Computed values

Task: estimate the PBEsol result for rock-salt lanthanum mononitride in No. 225.
Answer: unit-cell volume 144.7 Å³ and number of formula units Z 4

Task: estimate the LDA result for mercury dibromide in No. 137.
Answer: unit-cell volume 182.4 Å³ and number of atoms in the cell 6

Task: estimate the PBE result for thulium niobium oxide (Tm₄Nb₂O₁₁) in No. 2.
Answer: unit-cell volume 217.3 Å³ and number of formula units Z 1

Task: estimate the HSE06 result for sodium silver platinum bromide (NaAgPtBr₆) in No. 149.
Answer: unit-cell volume 276.1 Å³, number of atoms in the cell 9 and volume per atom 30.68 Å³

Task: estimate the r2SCAN+rVV10 result for RbNa2Li9Si12O30 in C2/m.
Answer: unit-cell volume (Z = 2) 1339 Å³

Task: estimate the r2SCAN result for the Zr-Ni-Cd compound ZrNi₂Cd₃ in No. 227.
Answer: unit-cell volume (Z = 16) 1668 Å³ and volume per atom 17.37 Å³

Q: What does r2SCAN+rVV10 give for bismuth oxysulphide in No. 164?
A: The unit-cell volume is 91.40 Å³ and the number of atoms in the cell is 5.

Task: estimate the r2SCAN result for the Li-Hf-Ni-Ga compound LiHfNiGa in No. 216.
Answer: unit-cell volume (Z = 4) 219.7 Å³ and volume per atom 13.73 Å³

Task: estimate the r2SCAN+rVV10 result for BiSbS₃ in No. 62.
Answer: unit-cell volume (Z = 4) 495.8 Å³ and volume per atom 24.79 Å³

Task: estimate the r2SCAN result for gallium titanium osmium oxide (Ga₈Ti₇OsO₂₈) in No. 1.
Answer: unit-cell volume 550.0 Å³, number of formula units Z 1 and volume per atom 12.50 Å³

Q: What does r2SCAN give for clinopyroxene NaFeGe₂O₆ (remark: not the ground state)?
A: The unit-cell volume is 470.8 Å³, the number of atoms in the cell is 40 and the volume per atom is 11.77 Å³.

Task: estimate the r2SCAN+rVV10 result for the Pt-In-Bi compound PtIn₆Bi₂ in No. 189.
Answer: unit-cell volume (9 atoms) 234.7 Å³

Q: What does r2SCAN+SOC give for CsKH₂I₄ in No. 97?
A: The unit-cell volume is 632.2 Å³ and the number of formula units Z is 2.

Q: What does MACE-MPA-0 (machine-learned potential) give for ordered CaZr₀.₅Ti₀.₅O₃ in No. 123?
A: The unit-cell volume is 130.7 Å³ and the number of atoms in the cell is 10.

Task: estimate the Tersoff (force field) result for GeSi₂ in No. 164.
Answer: unit-cell volume (Z = 2) 125.1 Å³

Task: estimate the HSE06 result for AgPa3N4SeS in R3m.
Answer: unit-cell volume (hexagonal axes) 522.0 Å³, number of formula units Z 3 and volume per atom 17.40 Å³